{"compound": "ZnMoO4", "space_group": "I41/a", "method": "DFT-PBEsol", "unit cell volume [Å³]": 263.5, "number of atoms in the cell": 24}
{"compound": "LaNi2SnSb", "space_group": "P4/nmm, tetragonal", "method": "DFT-r2SCAN", "unit cell volume [Å³]": 200.8, "number of atoms in the cell": 10, "volume per atom [Å³]": 20.08}
{"compound": "Sn3S4Se2", "space_group": "P-3m1", "method": "PBE+D3(BJ)", "unit cell volume [Å³]": 210.8, "number of atoms in the cell": 9, "volume per atom [Å³]": 23.42}
{"compound": "NaCl-type aluminum phosphide", "method": "DFT-PBEsol", "unit cell volume [Å³]": 127.6, "number of formula units Z": 4, "volume per atom [Å³]": 15.96}